DFT results

MgSc2SeSTe2 [P1] by MACE-MPA-0 (machine-learned potential) -> lowest optical phonon at the zone centre (negative if imaginary) 46.59 cm⁻¹
NbRhNi2 intermetallic [P4/mmm, No. 123] by HSE06 -> lowest optical phonon at the zone centre (negative if imaginary) 131.4 cm⁻¹
TiGe (titanium germanide) [P4/mmm, No. 123] by rev-vdW-DF2 -> lowest optical phonon at the zone centre (negative if imaginary) 136.5 cm⁻¹
Sc3PdGa5 intermetallic [P-62m, No. 189] by PBEsol -> lowest optical phonon at the zone centre (negative if imaginary) 97.35 cm⁻¹, resistivity from phonons at 300 K (in the basal plane) 34.69 μΩ cm, resistivity from phonons at 300 K (along c) 20.99 μΩ cm, electron-phonon coupling constant λ 0.176, electrons' mean free path at 300 K 11.09 nm
ordered Zr0.5Ti0.5Te2 [C2/m, No. 12], +1.2% uniaxial strain parallel to [100] by r2SCAN+D3(BJ) -> lowest optical phonon at the zone centre (negative if imaginary) 55.01 cm⁻¹
In3Ga2Tl2P7 (indium gallium thallium phosphide) [R3m, No. 160] by GFN1-xTB (tight binding) -> lowest optical phonon at the zone centre (negative if imaginary) 26.12 cm⁻¹
ScAsO4 [I41/a] by MACE-MPA-0 (machine-learned potential) -> lowest optical phonon at the zone centre (negative if imaginary) 162.7 cm⁻¹
wurtzite GaAs, biaxially strained by -1.5% in the (11-20) plane by GFN1-xTB (tight binding) -> lowest optical phonon at the zone centre (negative if imaginary) 43.03 cm⁻¹
Cs2Bi2O5 (cesium bismuth oxide) [P1, No. 1], -2.25% uniaxial strain parallel to [100] by r2SCAN (remark: doubtful: this method may have relaxed the cell to another structure than the given one) -> lowest optical phonon at the zone centre (negative if imaginary) 45.33 cm⁻¹, mean electronic relative permittivity 3.614
PF3 [Ama2, No. 40], under an applied pressure of 0.5 GPa by r2SCAN+D3(BJ) -> lowest optical phonon at the zone centre (negative if imaginary) 45.98 cm⁻¹
Au2CdGeSe2S2 [P1, No. 1] by MACE-MPA-0 (machine-learned potential) -> lowest optical phonon at the zone centre (negative if imaginary) 35.21 cm⁻¹
Ba2SrInO [P4/mmm] by MACE-MPA-0 (machine-learned potential) -> lowest optical phonon at the zone centre (negative if imaginary) 46.72 cm⁻¹
Sc3Ag2Zn intermetallic [P4/mmm, No. 123], in the Sc3Ni2Zn lattice by PBEsol -> lowest optical phonon at the zone centre (negative if imaginary) 101.6 cm⁻¹
WPt2Cu [P4/mmm] by PBEsol -> lowest optical phonon at the zone centre (negative if imaginary) 101.0 cm⁻¹, resistivity from phonons at 300 K (in the basal plane) 9.648 μΩ cm, resistivity from phonons at 300 K (along c) 10.34 μΩ cm, electron-phonon coupling constant λ 0.298, electrons' mean free path at 300 K 13.24 nm
Cu2B2S3Se [C2, No. 5], biaxially strained by +2% in the (001) plane by PBEsol -> lowest optical phonon at the zone centre (negative if imaginary) 91.97 cm⁻¹, mean electronic relative permittivity 9.011, long-wavelength refractive index (mean over directions) 3.002
SnSTe [I212121, No. 24] by HSE06 -> lowest optical phonon at the zone centre (negative if imaginary) 19.34 cm⁻¹
ordered Hf0.5Ti0.5Ag [P4mm, No. 99] by PBEsol -> lowest optical phonon at the zone centre (negative if imaginary) 122.0 cm⁻¹, resistivity from phonons at 300 K (in the basal plane) 14.59 μΩ cm, resistivity from phonons at 300 K (along c) 21.39 μΩ cm, electron-phonon coupling constant λ 0.243, electrons' mean free path at 300 K 8.443 nm
Hf2ZrSe4Te2 [P3m1, No. 156], under an applied pressure of 1 GPa by rVV10 -> lowest optical phonon at the zone centre (negative if imaginary) 20.63 cm⁻¹
NiAs-type PtSn [P63/mmc], -0.75% biaxial strain in the (0001) plane by PBEsol -> lowest optical phonon at the zone centre (negative if imaginary) 81.12 cm⁻¹
NaZr2SbTe2 [R-3m, No. 166] by HSE06 -> lowest optical phonon at the zone centre (negative if imaginary) 74.96 cm⁻¹
ordered MgSe0.75Te0.25 [R3m, No. 160] by BEEF-vdW -> lowest optical phonon at the zone centre (negative if imaginary) 33.52 cm⁻¹
ordered Mo3As0.75P0.25 [Fm-3, No. 202] by PET-MAD-S 1.6 (machine-learned potential) -> lowest optical phonon at the zone centre (negative if imaginary) 83.61 cm⁻¹
Mg3Zn3S2Te4 [P3m1, No. 156] by r2SCAN -> lowest optical phonon at the zone centre (negative if imaginary) 25.32 cm⁻¹
AgZn2Ga intermetallic [R3m, No. 160] by LDA -> lowest optical phonon at the zone centre (negative if imaginary) 57.81 cm⁻¹